Sc2NS (space group P6_3/mmc)
functional: DFT (r2SCAN)
⟨V_Bader⟩(Sc): 9.7 Å3
⟨V_Bader⟩(N): 15.4 Å3
⟨V_Bader⟩(S): 22.5 Å3

YbTcSi2O7 (space group C2)
functional: DFT (r2SCAN)
electric field gradient (EFG) V_zz at technetium nuclei: 3.38 ×10²¹ V/m²
EFG asymmetry parameter η at the Tc site: 0.14
magnitude of the Tc quadrupole coupling constant: 10.5 MHz
frequency of the uppermost Tc NQR line: 1.75 MHz
electric field gradient (EFG) V_zz at silicon nuclei: 2.10 ×10²¹ V/m²
EFG asymmetry parameter η at the Si site: 0.88

ErPtF7 (space group P21/c)
functional: DFT (r2SCAN)
shear modulus μ: 35.6 GPa
Young's modulus: 89.7 GPa
Poisson's coefficient ν: 0.26
mass density: 6.71 g/cm^3
bulk modulus −V(∂P/∂V): 59.3 GPa
universal elastic anisotropy (A_U): 2.3

grossite CaAl4O7, interstitial Al, at the chemical potential limit most favorable to the defect
functional: r²SCAN with HSE06 band edges
remark: further charges may be stable
formation energy E_f of the defect with charge +3 for a Fermi level at the top of the valence band: -8.73 eV
formation energy E_f of the defect with charge +2 for a Fermi level at the top of the valence band: -4.31 eV
formation energy E_f of the defect with charge +1 for a Fermi level at the top of the valence band: -0.36 eV

ζ′-Au5Sn, [0001]–[1-100] shear strain: +3%
functional: PET-OMAD-S (machine-learned potential)
total energy per atom referenced to zero strain: 0.687 meV/atom
τ_shear: 0.553 GPa

Rb2CdI2Cl2 (space group I4/mmm)
functional: r²SCAN with spin–orbit coupling
SOC-induced valence-band spin splitting: 0.00 meV
linear-in-k valence-band spin-splitting parameter: 0.00 eV Å
conduction-band spin splitting Δ_c: 0.00 meV
linear spin-splitting coefficient of the conduction band: 0.00 eV Å

Re3Pd (space group P6_3/mmc)
functional: DFT (r2SCAN)
imaginary part of the dielectric constant due to interband transitions at 3 eV: 33
imaginary part of the dielectric constant due to interband transitions at 5 eV: 16

NiIrZnSn (space group F-43m)
functional: DFT (r2SCAN)
Ni atomic magnetic moment μ(Ni): 0.10 μ_B
Ir atomic magnetic moment μ(Ir): 0.06 μ_B

Gd5Si3 on a silicon(111) substrate, with segregated Mg
functional: DFT (r2SCAN)
interfacial energy: 0.00 J/m^2

Cd3In2S6 (space group R3), (10-10) surface
functional: r²SCAN+rVV10
surface energy: 0.61 J/m^2

Sr3Co2WO9 (space group C2/m)
functional: r²SCAN+U
E_hull: 16 meV/atom
mass density: 6.49 g/cm^3

FePd5 (space group Cmmm)
functional: DFT (r2SCAN)
magnetization: 0.70 T
P(E_F): -66 %

HfPtS3Te (space group P3m1), uniaxial [0001] strain of +1.5%
functional: TPSS
median optical transition energy E_med: 2.814 eV

CaLa3Pt2Si2 (space group P1)
functional: hybrid DFT (HSE06)
remark: doubtful: it includes the strain energy of another functional's geometry
heat of formation: -0.97 eV atom⁻¹

NiW2O6 (space group P1)
functional: r²SCAN+U
net spin moment: 0.00 μB per atom

TiAu2Zn3 (space group C2/m)
functional: DFT (r2SCAN)
product of resistivity and electron mean free path along the least favourable axis: 57.8 ×10⁻¹⁶ Ω m²

Mg3Rh3Zn (space group Cmmm)
functional: DFT (r2SCAN)
electric field gradient (EFG) V_zz at zinc nuclei: 3.97 ×10²¹ V/m²
EFG asymmetry parameter η at the Zn site: 0.68
magnitude of the Zn quadrupole coupling constant: 11.7 MHz
frequency of the uppermost Zn NQR line: 3.27 MHz

Ba2ZnCu (space group P4/mmm)
functional: DFT (r2SCAN)
mass density: 5.199 g/cm^3
⟨d_NN⟩: 3.458 angstrom
unit-cell parameter a: 4.024 angstrom
c lattice constant: 7.962 angstrom
avg. NN distance at the Zn site (8 neighbors): 3.501 angstrom

CoGeS (space group P21/c)
functional: DFT (r2SCAN)
nearest-neighbour Co–S distance: 2.18 angstrom
nearest-neighbour Co–Ge distance: 2.39 angstrom

ZrPtSe4 (space group C2/m), ultrathin sheet, 1L nanosheet
functional: HSEsol
surface electron affinity χ: 4.55 eV

Ca3Ag5 (space group P-62m)
functional: DFT (r2SCAN)
Ca 3d partial density of states at the Fermi level per eV per Ca atom: 0.34
Ag 4d partial density of states at the Fermi level per eV per Ag atom: 0.025

CaSiN2 (space group P2_12_12_1)
functional: r²SCAN+U, at the ground state's structure
estimated energy separation from the Ce³⁺ 5d state to the conduction band minimum: 0.89 eV

Li2AuSn2 (space group I4_1/amd)
functional: DFT (r2SCAN)
elastic constant C11: 96.6 GPa
elastic constant C12: 27.7 GPa
elastic constant C13: 45.2 GPa
elastic constant C33: 66.5 GPa
elastic constant C44: 35.3 GPa
elastic constant C66: 15.5 GPa

Au2Ag3 (space group R-3m)
functional: SevenNet-l3i5 (machine-learned potential)
cell volume per atom: 18.0 Å³ per atom